YCuSb (P-6m2)
functional: DFT (r2SCAN)
G-modulus: 51.8 GPa
Young's modulus: 130 GPa
Poisson coefficient: 0.25
ρ: 6.88 g/cm³
bulk modulus −V(∂P/∂V): 84.2 GPa
universal elastic anisotropy (AU): 0.17

LaY2Al2 (#127)
functional: DFT (r2SCAN)
G-modulus: 34.3 GPa
Young's modulus: 84.7 GPa
Poisson coefficient: 0.24
ρ: 4.52 g/cm³
bulk modulus −V(∂P/∂V): 52.8 GPa
universal elastic anisotropy (AU): 0.31

Hf2Zr6Pd3Ag (P4/mmm)
functional: DFT (r2SCAN)
G-modulus: 50.2 GPa
Young's modulus: 133 GPa
Poisson coefficient: 0.32
ρ: 9.14 g/cm³
bulk modulus −V(∂P/∂V): 125 GPa
universal elastic anisotropy (AU): 0.85

Y5Mg4Zn (P4/mmm)
functional: DFT (r2SCAN)
G-modulus: 28.4 GPa
Young's modulus: 70.9 GPa
Poisson coefficient: 0.25
ρ: 3.78 g/cm³
bulk modulus −V(∂P/∂V): 47.3 GPa
universal elastic anisotropy (AU): 2.1

Sn5Se7 (C2/m)
functional: r²SCAN+rVV10
G-modulus: 18.4 GPa
Young's modulus: 47.1 GPa
Poisson coefficient: 0.28
ρ: 5.94 g/cm³
bulk modulus −V(∂P/∂V): 32.9 GPa
universal elastic anisotropy (AU): 0.76

Na6Au2Zn (#166)
functional: DFT (r2SCAN)
G-modulus: 9 GPa
Young's modulus: 24 GPa

As3Se2 (R-3m)
functional: r²SCAN+rVV10
G-modulus: 17 GPa
Young's modulus: 45 GPa

VPd9Ga2 (#123)
functional: DFT (r2SCAN)
G-modulus: 59.5 GPa
Young's modulus: 160 GPa
Poisson coefficient: 0.35
ρ: 10.9 g/cm³
bulk modulus −V(∂P/∂V): 176 GPa
universal elastic anisotropy (AU): 1.3